formula  theory  remark  result
Ag$_{0.5}$K$_{0.5}$NbO$_{3}$–potassium niobate heterointerface, (001) orientation, at the in-plane lattice constant of NdScO$_{3}$  a dielectric-dependent hybrid + spin-orbit coupling  -  valence band offset (first layer relative to the second layer) 0.233 eV; calculated band gap of the first layer 2.705 eV; calculated band gap of the second layer 2.856 eV
PbTiO3/Ba0.5Sr0.5TiO3 on KTaO3(001)  a dielectric-dependent hybrid + spin-orbit coupling  -  valence band offset (first layer relative to the second layer) 0.834 eV; calculated band gap of the first layer 2.37 eV; calculated band gap of the second layer 3.22 eV
Sn$_{0.125}$Ge$_{0.875}$–Si$_{0.59375}$Ge$_{0.28125}$Sn$_{0.125}$ heterointerface, (001) orientation, at the in-plane lattice constant of Si$_{0.5}$Ge$_{0.5}$  HSE06 + spin-orbit coupling  -  valence band offset (first layer relative to the second layer) 0.578 eV; calculated band gap of the second layer 0.716 eV
potassium niobate–PbHf$_{0.75}$Zr$_{0.25}$O$_{3}$ heterointerface, (001) orientation, at the in-plane lattice constant of KNbO$_{3}$  a dielectric-dependent hybrid + spin-orbit coupling  -  valence band offset (first layer relative to the second layer) -0.757 eV; calculated band gap of the first layer 2.889 eV; calculated band gap of the second layer 2.896 eV
Ga$_{0.375}$Al$_{0.625}$N–Ga$_{0.25}$Al$_{0.75}$N heterointerface, (0001) orientation, at the in-plane lattice constant of AlN  HSE06 + spin-orbit coupling  this method failed a lab check: barrier for holes  valence band offset (first layer relative to the second layer) 0.153 eV
Ga$_{0.3125}$Al$_{0.6875}$As–zinc selenide heterointerface, (110) orientation, at the in-plane lattice constant of Ge  HSE06 + spin-orbit coupling  -  valence band offset (first layer relative to the second layer) 0.664 eV; calculated band gap of the first layer 1.948 eV; calculated band gap of the second layer 2.319 eV
InSb$_{0.6875}$P$_{0.3125}$–indium antimonide heterointerface, (001) orientation, at the in-plane lattice constant of In$_{0.8125}$Ga$_{0.1875}$Sb  HSE06 + spin-orbit coupling  -  valence band offset (first layer relative to the second layer) -0.138 eV
gallium arsenide–Ge$_{0.90625}$Si$_{0.09375}$ heterointerface, (110) orientation, at the in-plane lattice constant of GaAs  HSE06 + spin-orbit coupling  -  valence band offset (first layer relative to the second layer) -0.533 eV; calculated band gap of the first layer 1.304 eV; calculated band gap of the second layer 0.745 eV